First-principles data

1. triclinic Ag2InSScSe3 in P1: LDA cell volume V (Z = 1) 196.7 Å³
2. monoclinic SSb4Se3Te2 in Cm: SevenNet-0+D3(BJ) (machine-learned potential) cell volume V 556.0 Å³, number of formula units Z 2
3. orthorhombic rubidium copper calcium sulfide RbCuCaS2 in Cmme: AM05 cell volume V (20 atoms) 583.5 Å³
4. tetragonal intermetallic TiPtCu in P4/nmm: r2SCAN+SOC cell volume V 87.13 Å³, number of atoms in the cell 6